Simulation summary

Task: estimate the DFT (r2SCAN) result for the (111) surface of ScB4 (space group P4/mbm) (ending in 2 B over 2 B, 2 B and B).
Answer: work function Φ 4.88 eV

Task: estimate the hybrid DFT (HSE06) result for Sc vacancy in ScAl3N4 (space group Cm) (remark: further charges may be stable).
Answer: (2+/3+) thermodynamic transition level above the valence band edge 1.36 eV, (2+/3+) thermodynamic transition level below the conduction band edge 3.67 eV, (0/2+) thermodynamic transition level above the valence band edge 1.73 eV, (0/2+) thermodynamic transition level below the conduction band edge 3.29 eV, (-/0) thermodynamic transition level above the valence band edge 2.14 eV and (-/0) thermodynamic transition level below the conduction band edge 2.88 eV

Task: estimate the DFT (r2SCAN) result for Fe<sub>4</sub>Ga<sub>2</sub>O<sub>9</sub> (space group P-3c1).
Answer: average volume per atom 9.9 Å^3/atom

Q: What does r²SCAN+SOC give for CdSnAsP (space group I212121) (remark: The undoped crystal's own electrons and holes change the coefficient by 10 μV/K or more up to 10¹⁸ per cm³ at 600 K and up to 10¹⁹ at 900 K, and the second set's often at heavier doping and lower temperature too. Those values, of which some even have their sign reversed, hang on the gap, and on giving electrons and holes the same relaxation time. r2SCAN usually makes a gap too narrow. HSE06 gives these bands a gap of 0.75 eV)?
A: The 300 K thermoelectric power (TEP) without doping is -508 uV/K, the 600 K thermoelectric power (TEP) without doping is -248 uV/K and the 900 K thermoelectric power (TEP) without doping is -156 uV/K.

Q: What does DFT (r2SCAN) give for the Ni<sub>3</sub>PdSi<sub>4</sub> (100) surface (space group P2<sub>1</sub>/m) (terminated by half a plane of Si over Si and Si)?
A: The work function Φ is 4.85 eV.

Q: What does DFT (r2SCAN) give for Ca<sub>4</sub>Mg<sub>3</sub>Ir<sub>2</sub> (space group C2/m)?
A: The theoretical band gap E<sub>g</sub> is 0.00 eV.

Task: estimate the r²SCAN+rVV10 result for CsFeZrSe<sub>3</sub> (space group P2<sub>1</sub>/m).
Answer: shortest Fe–Se distance 2.43 Å, shortest Zr–Se distance 2.71 Å and shortest Cs–Se distance 3.52 Å

Q: What does r²SCAN+SOC give for holes in Bi2(SO4)(TeO3)2 (space group C2/c) (remark: The holes are so heavy that they may hop rather than move in bands, which the calculation assumes)?
A: The S at carrier concentration 1e+18 cm⁻³ and T = 600 K is 808 uV/K, the S at carrier concentration 1e+19 cm⁻³ and T = 600 K is 610 uV/K, the S at carrier concentration 1e+20 cm⁻³ and T = 600 K is 412 uV/K and the S at carrier concentration 1e+21 cm⁻³ and T = 600 K is 222 uV/K.

Task: estimate the r²SCAN+rVV10 result for a (110)-oriented surface of TeO<sub>2</sub> (tellurium dioxide) (space group Pmc2<sub>1</sub>) (terminated by O over TeO).
Answer: vertical relaxation of surface oxygen (negative towards the centre of the slab) 0.38 Å

Task: estimate the r²SCAN with HSE06 band edges result for an As<sub>O</sub> center in t-zirconia (remark: further charges may be stable).
Answer: (-/+) thermodynamic transition level above the valence band edge 3.62 eV and (-/+) thermodynamic transition level below the conduction band edge 2.08 eV

Q: What does DFT (r2SCAN) give for NaLiCO<sub>3</sub> (lithium sodium carbonate) (space group P-62m) (remark: has imaginary modes; without LO-TO splitting)?
A: The ω<sub>max</sub>(Γ) is 1565 cm-1.

Task: estimate the DFT (r2SCAN) result for GdNi<sub>12</sub>B<sub>6</sub> (space group R-3m) (remark: metallic, and in good metals electrons carry most of the heat).
Answer: B/G 1.99, longitudinal sound velocity 6.58 km/s, shear sound velocity 3.61 km/s, average sound speed v<sub>avg</sub> 4.02 km/s, Debye temperature T<sub>D</sub> 558 K and κ<sub>min</sub> 1.7 W m-1 K-1

Q: What does r²SCAN+U give for Ba<sub>2</sub>Co(SeO<sub>3</sub>)<sub>2</sub>Cl<sub>2</sub> (space group Pnnm)?
A: The bulk modulus B is 54 GPa.

Q: What does DFT (r2SCAN) give for LuAgSn (space group P-62m)?
A: The real dielectric function ε<sub>1</sub>(633 nm) is 11 and the imaginary part of the dielectric constant at a wavelength of 633 nm is 20.

Task: estimate the DFT (r2SCAN) result for La2Rh2Ir3B4 (space group Fmmm).
Answer: DOS(E<sub>F</sub>) (with SOC) 0.35 per eV per atom and cohesive energy including spin-orbit coupling 6.46 eV atom⁻¹

Q: What does DFT (r2SCAN) give for Mg<sub>2</sub>GeO<sub>4</sub> (magnesium orthogermanate) (space group Pnma) (at a temperature of 600 K)?
A: The Λ<sub>median</sub> of heat-carrying phonons is 13 nm, the κ-weighted median phonon speed is 4.0 km/s and the median τ<sub>ph</sub> (heat carriers) is 3.0 ps.

Q: What does DFT (r2SCAN) give for ScMgPdCu (space group F-43m)?
A: The ΔE<sub>f</sub> is -0.51 eV atom⁻¹.

Task: estimate the DFT (r2SCAN) result for Y2Sc3S4 (space group P-3m1).
Answer: bulk modulus B 91 GPa

Task: estimate the DFT (r2SCAN) result for BaAuO<sub>2</sub> (space group C2/m) (at a temperature of 300 K).
Answer: median v<sub>g</sub> (heat carriers, highest-κ direction) 1.6 km/s and median τ of heat-carrying phonons along the κ<sub>max</sub> direction 6.0 ps

Task: estimate the HSE06+SOC result for electrons as charge carriers in AuInTe<sub>2</sub> (space group I-42m).
Answer: S at carrier concentration 1e+18 cm⁻³ and T = 600 K -463 uV/K, S at carrier concentration 1e+19 cm⁻³ and T = 600 K -276 uV/K, S at carrier concentration 1e+20 cm⁻³ and T = 600 K -146 uV/K and S at carrier concentration 1e+21 cm⁻³ and T = 600 K -51 uV/K

Task: estimate the PBEsol+DMFT at 600 K with a fixed double counting, paramagnetic result for Heusler Fe<sub>2</sub>TiSb (double counting: fixed, bands: pbesol, kelvin: 600).
Answer: DMFT spectral gap in the paramagnetic state 0.0 eV, DMFT mass renormalization 2.62, linear specific-heat coefficient γ (DMFT, per f.u.) 55.3 mJ/(mol K²), largest screened local moment along one axis from paramagnetic DMFT 0.80 Bohr magnetons and max. local √⟨m_z²⟩ (DMFT) 1.81 Bohr magnetons

Q: What does DFT (r2SCAN) give for ScIn<sub>2</sub> (space group I4<sub>1</sub>/amd)?
A: The ρλ along the worst axis is 39.8 ×10⁻¹⁶ Ω m².

Q: What does DFT (PBEsol) give for UPtSn (space group P-62m) (uniaxial [1-100] strain of +0.5%)?
A: The mean lateral strain ε<sub>lat</sub> is -0.183 %.

Task: estimate the DFT (r2SCAN) result for the Ca<sub>4</sub>ScAsS<sub>4</sub> (112) surface (space group I4/mmm).
Answer: surface formation energy 0.67 J m⁻²